Sn3Sb2Se6 in P-31m / SOGGA / density of states within about 0.4 eV of the Fermi level 0.172 states/eV per atom
Ni4BaO8 in R-3m / MS2 / density of states within about 0.4 eV of the Fermi level 0.424 states/eV per atom / spin polarisation near the Fermi level 40.44 % / largest spin moment on one atom 1.568 μB
LaB2C in R-3m, Sc on the La site (3-fold site), 1 in 6 / HISS / density of states within about 0.4 eV of the Fermi level 0.194 states/eV per atom
PtSeTe in P-3m1, neutral Te on the Se site (site 1 of 2), 36-atom cell / r2SCAN+D3(BJ) / density of states within about 0.4 eV of the Fermi level 0.334 states/eV per atom
CoPd3 in Pmmn, spins up-up-down-down / GGA-PBEsol / density of states within about 0.4 eV of the Fermi level 1.565 states/eV per atom / largest spin moment on one atom 2.089 μB / energy relative to the parallel start 118.6 meV per Co atom; vs observed: CoPd3 (phase not stated): ordered moment 1.92 μB (for Co, neutron diffraction)
Ti4SrBa3O10 in I4/mmm / PBEsol+U / density of states within about 0.4 eV of the Fermi level 0.367 states/eV per atom / spin polarisation near the Fermi level 3.31 % / largest spin moment on one atom 0.177 μB
PtNi2IrSc2 in C2/c / LDA / density of states within about 0.4 eV of the Fermi level 0.867 states/eV per atom
Bi8Cu3La4 in P-4m2 / N12 / density of states within about 0.4 eV of the Fermi level 0.451 states/eV per atom
GaPtBa2 in R3m / GGA-PBEsol / density of states within about 0.4 eV of the Fermi level 0.874 states/eV per atom
Cs2KVCl6 in Fm-3m, Mn substituting for V, 1 in 4 / r²SCAN (remark: doubtful: the average over energy may be far from the value at the Fermi level itself, and can even change the other way) / density of states within about 0.4 eV of the Fermi level 0.318 states/eV per atom
ZrScP2 in C2/m / HSE / density of states within about 0.4 eV of the Fermi level 0.309 states/eV per atom
TaHf3S2Te5Se in Pm / rVV10 / density of states within about 0.4 eV of the Fermi level 0.409 states/eV per atom
AlZn2Cu in I4/mmm / v2-sregTM / density of states within about 0.4 eV of the Fermi level 0.330 states/eV per atom
Sn3Au3Ca in P2_1/m / HSE03 / density of states within about 0.4 eV of the Fermi level 0.356 states/eV per atom
Au4Rh3Ru in C222 / PBEsol+SOC / density of states within about 0.4 eV of the Fermi level 1.357 states/eV per atom / energy of mixing from RhAu and RuAu in the I41/amd structure 8.611 meV/atom
LaYS2 in R-3m, neutral S vacancy, 28-atom cell / r²SCAN / density of states within about 0.4 eV of the Fermi level 0.499 states/eV per atom
Sn2In3PtSr3 in P31m, neutral Sn on the In site, 27-atom cell / r2SCAN-L / density of states within about 0.4 eV of the Fermi level 0.361 states/eV per atom
Ta2Pt2Se5Te3 in P3m1 / HSE06+D3(BJ) / density of states within about 0.4 eV of the Fermi level 0.325 states/eV per atom
Cu2SrO3 in Cmmm / r2SCAN+SOC / density of states within about 0.4 eV of the Fermi level 0.300 states/eV per atom
AlTa3B8 in P6/mmm, Cl on the B site (site 1 of 2), 12.5% Cl / HSE (remark: doubtful: the average over energy may be far from the value at the Fermi level itself, and can even change the other way) / density of states within about 0.4 eV of the Fermi level 0.211 states/eV per atom
SnGaMn in I4mm, +1.5% biaxial strain in the (001) plane / PBEsol+SOC / density of states within about 0.4 eV of the Fermi level 0.706 states/eV per atom / largest spin moment on one atom 3.289 μB / largest orbital moment on one atom, in size 0.036 μB
Cu2ScO4 in I4_1/a / HSE / density of states within about 0.4 eV of the Fermi level 0.139 states/eV per atom / spin polarisation near the Fermi level 100 % / largest spin moment on one atom 0.473 μB
Zr6GeBi2 in P-6 / vdW-DF-cx / density of states within about 0.4 eV of the Fermi level 0.722 states/eV per atom
RhFeS4 in P2_1/c, neutral S on the Rh site, 24-atom cell / GGA-PBEsol / density of states within about 0.4 eV of the Fermi level 0.600 states/eV per atom
Sn3NbS7Se in P3m1 / HSE / density of states within about 0.4 eV of the Fermi level 0.160 states/eV per atom
Y8P3S4 in C2/m / r²SCAN / density of states within about 0.4 eV of the Fermi level 0.351 states/eV per atom
AlB2-type ScB2 in P6/mmm / LDA / density of states within about 0.4 eV of the Fermi level 0.306 states/eV per atom
Al8Pt2Rh3Ir3 in Fmm2, Fmm2 order with 43% unlike pairs / r²SCAN / density of states within about 0.4 eV of the Fermi level 0.259 states/eV per atom / energy relative to the Fmm2 order with 57% unlike pairs -1.986 meV/atom
NiCa3N3 in Cmcm / GGA-PBEsol / density of states within about 0.4 eV of the Fermi level 0.620 states/eV per atom / spin polarisation near the Fermi level -18.12 % / largest spin moment on one atom 0.439 μB
Mo3Nb2Ti in P4/mmm, Hf on the Nb site, 1 in 8 / r²SCAN / density of states within about 0.4 eV of the Fermi level 1.087 states/eV per atom
Al3RuHf2 in R-3m, neutral Al vacancy defect, 24-atom cell / r²SCAN / density of states within about 0.4 eV of the Fermi level 0.767 states/eV per atom
In12ScSr3 in P4/mmm, neutral Sc on the Sr site (site 2 of 2), 32-atom cell / LDA / density of states within about 0.4 eV of the Fermi level 0.540 states/eV per atom